Simulation summary

- orthorhombic Ti4Ni2P3 (space group Amm2, orthorhombic), (010) face, 10.7 Å thin film: HSEsol (remark: doubtful: it includes the strain energy of another functional's geometry) surface formation energy 2.53 J/m2
- Ca2Ta2O7 (space group C2/m), Cl on O's site, site 8j at 0.23 0.16 0.21: r2SCAN with HSE06 band edges PL band width W(300 K) for hole capture by the 0 state 0.72 eV
- monoclinic Ga2Si2O7 (space group C2/m, monoclinic): DFT-r2SCAN me* (DOS) 0.40 m_e, 300 K effective density of conduction-band states NC 6.4e+18 cm^-3, CB1–CB2 separation 2.92 eV, effective mass of holes 3.5 m_e, density of states effective mass of holes 5.8 m_e, effective DOS Nv (T = 300 K) 3.5e+20 cm^-3
- Mn2As2O7 (space group C2/m), (110) surface, ending in 2 O over Mn, from the bulk band edges: DFT-HSE06 surface ionization potential 7.00 eV
- monoclinic HfTiI6 (space group C2/m, monoclinic): r2SCAN+U+rVV10 elastic shear modulus 8.1 GPa, modulus of elasticity 20.0 GPa, Poisson's ratio ν 0.23, crystal density 5.38 g cm⁻³, B 12.0 GPa, universal anisotropy 1.3
- orthorhombic CoPd5 (space group Cmmm, orthorhombic): DFT-PBEsol density of states within about 0.2 eV of the Fermi energy 1.420 states/eV per atom, spin polarization around the Fermi energy -53.93 %, largest single-site spin moment (m_max) 2.109 μB
- triclinic Sc7Zr2S11 (space group P-1, triclinic): r2SCAN+rVV10 modulus of elasticity 143 GPa
- orthorhombic Sr3Ni3Si7 (space group Amm2, orthorhombic): DFT-r2SCAN mean Sr Bader volume 16.9 Å³, mean Ni Bader volume 15.7 Å³, mean Si Bader volume 19.0 Å³
- rhombohedral Zr3Fe8Cu (space group R3m, rhombohedral): DFT-r2SCAN formation energy from the elements -0.09 eV per atom
- trigonal TlNiGaF6 (space group P312, trigonal): SCAN+rVV10 calculated VBM–CBM gap 3.66 eV
- tetragonal BaSr2AlO4F (space group I4/mcm, tetragonal), La_Sr center, in the growth limit that most favours this defect: r2SCAN with HSE06 band edges (remark: further charges may be stable) formation energy with the Fermi level at midgap -0.52 eV
- monoclinic CuAsSe2 (space group Cm, monoclinic): r2SCAN+rVV10 formation energy from the elements -0.05 eV per atom; vs expt.: CuAsSe2 (phase not stated): formation enthalpy = -73.8 kJ/mol (298 K, EMF)
- Cu2Sb2Se5 (space group C2/m), sheet, 1 layer: vdW-DF2 cleavage energy 0.27 J/m2
- orthorhombic AgPtAsS2 (space group Cmc21, orthorhombic): r2SCAN+SOC (remark: The undoped crystal's own electrons and holes change the coefficient by 10 μV/K or more up to 10¹⁸ per cm³ at 300 K, up to 10¹⁹ at 600 K and up to 10²⁰ at 900 K, and the second set's often at heavier doping and lower temperature too. Those values, of which some even have their sign reversed, hang on the gap, and on giving electrons and holes the same relaxation time. r2SCAN usually makes a gap too narrow. HSE06 gives these bands a gap of 0.69 eV) intrinsic Saa(900 K) -42 μV K⁻¹, undoped thermopower at room temperature with ∇T along b -149 μV K⁻¹, undoped thermopower at 600 K with ∇T along b -128 μV K⁻¹, undoped thermopower at 900 K with ∇T along b -120 μV K⁻¹
- Co2RhIr2 (space group Cmmm): DFT-r2SCAN Co-site Vzz -3.08 ×10²¹ V/m², electric field gradient asymmetry η at the cobalt nucleus 0.07, absolute value of the nuclear quadrupole coupling constant of cobalt 31.2 MHz, highest pure quadrupole resonance frequency of cobalt 6.69 MHz, Rh-site Vzz -0.92 ×10²¹ V/m²
- Ca2Co2Si2C (space group C2/m): DFT-r2SCAN V/N 15.6 Å^3/atom